[r2SCAN+rVV10] Sr5N2S2 in C2/m: G-modulus = 26.8 GPa, E-modulus = 69.1 GPa, Poisson's ratio = 0.29, mass per unit volume = 3.94 g/cm³, inverse volume compressibility = 52.5 GPa, A^U = 1.2
[r2SCAN] Ti2Mn3Si in P6_3/mmc: G-modulus = 105 GPa, E-modulus = 237 GPa